DFT-r2SCAN run on Fe5Ni4 [I4/mmm] finished: in-plane strain for the best match to the Ge(001) substrate without symmetry breaking = 7.2 %, smallest commensurate supercell area on Ge(001) with at most 2% strain = 97 Å², epitaxial strain on Ge(001) (best simple symmetry-preserving lattice match) = 7.2 %, misfit strain for the best simple lattice match to Ge(001) = 7.2 %